DFT results

CaNiAl (Pbcm, no. 57) by r²SCAN → energy above hull 66 meV/atom, cohesive energy 3.83 eV/atom, states at Fermi level 0.43 per eV per atom, unenhanced Sommerfeld coefficient 3.06 mJ/(mol K²), density 3.65 g/cm³
Sr4Ru3O10 (I4/mmm) by r²SCAN → energy above hull 11 meV/atom, cohesive energy 5.37 eV/atom, states at Fermi level 0.17 per eV per atom, unenhanced Sommerfeld coefficient 7.0 mJ/(mol K²), density 6.19 g/cm³
Ag$_{12}$Au$_3$Ga (P4/mmm, no. 123) by r²SCAN → energy above hull 21 meV/atom, cohesive energy 3.01 eV/atom, states at Fermi level 0.27 per eV per atom, unenhanced Sommerfeld coefficient 10.2 mJ/(mol K²), density 11.78 g/cm³, formation energy with spin-orbit coupling -0.038 eV/atom
Gd$_2$NbO$_5$ (C2/m, no. 12) by PET-OMat, harmonic, at constant volume, on a structure that the potential relaxed and DFT didn't → harmonic heat capacity at 298 K by a learned potential 163.2 J/(mol K)
La$_2$YPt$_4$Ga$_3$ (P$\bar{4}$m2, no. 115) by r²SCAN → energy above hull 77 meV/atom, cohesive energy 5.40 eV/atom, states at Fermi level 0.58 per eV per atom, unenhanced Sommerfeld coefficient 13.6 mJ/(mol K²), density 10.76 g/cm³, formation energy with spin-orbit coupling -1.061 eV/atom
TiO (P-62m), -2.4% biaxial strain in the (10-10) plane by PBEsol+DMFT → electronic heat capacity coefficient γ 0.552 mJ/(mol K²)
VGa$_{12}$Al$_6$ (R$\bar{3}$, no. 148) by r²SCAN → energy above hull 108 meV/atom, cohesive energy 3.14 eV/atom, states at Fermi level 0.36 per eV per atom, unenhanced Sommerfeld coefficient 16.3 mJ/(mol K²), density 5.19 g/cm³
Sc$_3$PtNi$_2$ (P4/mmm, no. 123) by PBEsol+DMFT → electronic heat capacity coefficient γ 9.408 mJ/(mol K²)
Zr$_2$TiAl(110) surface (Fm$\bar{3}$m, no. 225), 4.8 Å slab by PBEsol+DMFT → electronic heat capacity coefficient γ 20.376 mJ/(mol K²)
Ta$_5$Ru (Cmmm, no. 65) by PBEsol+DMFT → electronic heat capacity coefficient γ 11.202 mJ/(mol K²)
ScUTe$_3$ (Cmcm, no. 63) by r2SCAN+rVV10 → energy above hull 0.0 meV/atom, cohesive energy 4.83 eV/atom, states at Fermi level 0.14 per eV per atom, unenhanced Sommerfeld coefficient 1.70 mJ/(mol K²), density 7.39 g/cm³, formation energy with spin-orbit coupling -1.255 eV/atom
Ti$_2$TaAl$_3$ (Cmmm, no. 65) by PBEsol+DMFT → electronic heat capacity coefficient γ 10.284 mJ/(mol K²)
CoPd$_8$Zn$_2$ (C2/m, no. 12) by r²SCAN → energy above hull 32 meV/atom, cohesive energy 3.92 eV/atom, states at Fermi level 0.60 per eV per atom, unenhanced Sommerfeld coefficient 15.7 mJ/(mol K²), density 10.92 g/cm³
La$_2$Pd$_4$ZnSn$_3$ (P$\bar{4}$m2, no. 115) by r²SCAN → energy above hull 21 meV/atom, cohesive energy 4.38 eV/atom, states at Fermi level 0.57 per eV per atom, unenhanced Sommerfeld coefficient 13.5 mJ/(mol K²), density 8.48 g/cm³, formation energy with spin-orbit coupling -0.822 eV/atom
Hf$_6$FeZn$_5$ (Immm, no. 71) by r²SCAN → energy above hull 31 meV/atom, cohesive energy 4.39 eV/atom, states at Fermi level 0.51 per eV per atom, unenhanced Sommerfeld coefficient 14.3 mJ/(mol K²), density 11.55 g/cm³, formation energy with spin-orbit coupling -0.213 eV/atom
Ti3TaRh2 (P4/mmm) by r²SCAN → energy above hull 39 meV/atom, cohesive energy 6.06 eV/atom, states at Fermi level 0.67 per eV per atom, unenhanced Sommerfeld coefficient 9.54 mJ/(mol K²), density 9.43 g/cm³, formation energy with spin-orbit coupling -0.579 eV/atom